We ran PBEsol on Li2Al2SSe3 [C2] (remark: without LO-TO splitting) and found that its highest optical phonon frequency at Γ is 411 1/cm.
We ran r2SCAN+U on MnAlO(PO4) [P21/c] (at 300 K) and found that its phononic part of the thermal conductivity for heat flow along the crystallographic a axis is 4.3 W m-1 K-1, its LTC along the b-axis is 5.0 W m-1 K-1 and its lattice thermal conductivity along [001] is 6.0 W m-1 K-1.
We ran r2SCAN+rVV10 on KPdAsS4 [I4/mcm] and found that its hull distance is 29 meV atom⁻¹, its energy of cohesion is 3.53 eV atom⁻¹ and its mass density is 3.09 g/cm^3.
When Li9MgIrPd7In6 [P2] is calculated with r2SCAN+rVV10, the mass density is 7.54 g/cm^3, the decomposition energy ΔEd (compound minus competing phases) is 17 meV atom⁻¹, the energy of cohesion is 3.47 eV atom⁻¹ and the density of states at the Fermi level is 0.36 per eV per atom.
When La2AuAl7 [P4mm] is calculated with r2SCAN, the reflectance at 450 nm is 59 %, the reflectance at 550 nm is 60 %, the reflectance at 633 nm is 61 % and the reflectance at 650 nm is 61 %.
When a-Si0.6Al0.4O1.1N0.47 in contact with gallium nitride is calculated with r2SCAN with hybrid band edges (remark: a learned potential made the glass; this method failed a lab check: barrier for electrons), the CBO (Si0.6Al0.4O1.1N0.47 relative to GaN) is 2.781 eV.
When the (321) surface of BaMg3Cd12Te16 [I-43m] is calculated with r2SCAN (remark: perhaps lowered by a distortion), the surface energy per unit area is 0.37 J m-2.
When GdICl2 [C2/m] is calculated with r2SCAN+rVV10, the 300 K effective density of valence-band states NV is 6.3e+20 cm⁻³ and the separation of the two highest valence bands in the VBM spin channel is 0.01 eV.